| formula | space group | case | method | remark | result |
|---|---|---|---|---|---|
| Pt3Cd2 | P4/m | (121) surface | the study of adsorption in HSE06 (starting from r2SCAN's structures) | - | adsorption energy of H by HSE06 -0.74 eV; adsorption energy of CO by HSE06 -1.916 eV; adsorption energy of H less that of CO by HSE06 1.17 eV |
| ordered Sr₀.₁₂₅Ca₀.₈₇₅VO₂ (1 0 0) surface | C2 | - | r²SCAN | may be polar | surface energy 1.0 J/m2 |
| Ca₂Ga₃GeIr₄ | P4̄m2 | - | r²SCAN | - | nearest neighbours (Ir–Ga) 2.47 Å; nearest neighbours (Ir–Ge) 2.47 Å; nearest neighbours (Ca–Ir) 3.17 Å |
| MoTa₃ | Immm | - | GGA-PBEsol | - | volume 17 Å³/atom |
| FeBe3 | Pmmn | - | r²SCAN | - | volume 8 Å³/atom |
| C₁₈H₁₆N₂PtS₂ | Cc | - | r2SCAN+rVV10 | - | electrons per atom (filled shells, C 2p) 2.8; band centre from the valence band top (filled shells, C 2p) -5.35 eV; electrons per atom (filled shells, S 3p) 4.3; band centre from the valence band top (filled shells, S 3p) -2.69 eV |
| HfInPt | P6̄2c | - | r²SCAN | - | interband ε2 (0.5 eV) 25; interband ε2 (0.75 eV) 13; interband ε2 (1 eV) 22; interband ε2 (1.25 eV) 26; interband ε2 (1.5 eV) 28; interband ε2 (2 eV) 26 |
| Mg2ZrPt | Cmcm | - | r²SCAN | - | electrons outside the atoms per formula unit 0.15 |